Computed values

1. monoclinic CaSn$_{2}$Ge$_{2}$ (C2/m, #12): PET-MAD-S 1.6 (machine-learned potential) (remark: doubtful: it relaxed to a cell whose proportions differ from the given one's by over 8%) volume of the conventional unit cell (10 atoms) 264.1 Å³
2. rhombohedral HgSnCO (R3m, #160): WC volume of the conventional unit cell (hexagonal axes) 197.4 Å³, number of formula units Z 3
3. cubic Ca$_{2}$AlBiO$_{6}$ (Fm$\bar{3}$m, #225): r2SCAN+rVV10 volume of the conventional unit cell (Z = 4) 480.8 Å³
4. SnC (R3m): PET-MAD-S 1.6 (machine-learned potential) volume of the conventional unit cell (hexagonal axes, Z = 33) 1062 Å³
5. monoclinic MoRe$_{16}$OsAs$_{42}$ (Cm, #8): rev-vdW-DF2 volume of the conventional unit cell (Z = 2) 2060 Å³
6. cubic LiCu$_{4}$Ge (F$\bar{4}$3m, #216): GGA-PBEsol volume of the conventional unit cell (24 atoms) 310.1 Å³
7. monoclinic In$_{2}$PAs (C2/m, #12): r²SCAN volume of the conventional unit cell 174.9 Å³, number of formula units Z 2
8. MgZn3Te4 (I-42m): r²SCAN volume of the conventional unit cell 477.4 Å³, number of formula units Z 2, volume per atom 29.84 Å³
9. AlTa2Nb4 (C2/m): PET-OMat-S (machine-learned potential) volume of the conventional unit cell 252.5 Å³, number of atoms in the cell 14
10. cubic double perovskite Ba$_{2}$ScTaO$_{6}$: r²SCAN volume of the conventional unit cell 558.8 Å³, number of formula units Z 4, volume per atom 13.97 Å³
11. Ca2Cu4SeS3 (Cm): HISS volume of the conventional unit cell 361.2 Å³, number of formula units Z 2, volume per atom 18.06 Å³
12. tetragonal Zn$_{3}$BN$_{3}$ (P4/mmm, #123): LDA volume of the conventional unit cell (7 atoms) 69.98 Å³
13. monoclinic PbHf$_{2}$ZrO$_{7}$ (P2$_{1}$/m, #11): r²SCAN volume of the conventional unit cell 319.1 Å³, number of atoms in the cell 22
14. SSb2SeTe (R3m, no. 160): PET-OMAD-S+D3(BJ) (machine-learned potential) volume of the conventional unit cell (hexagonal axes, 15 atoms) 381.0 Å³
15. monoclinic Li$_{2}$CdSiS$_{4}$ (C2, #5): r²SCAN volume of the conventional unit cell (48 atoms) 1009 Å³
16. AlNaO4Sn (I-4, no. 82): HSEsol volume of the conventional unit cell 214.9 Å³, number of formula units Z 2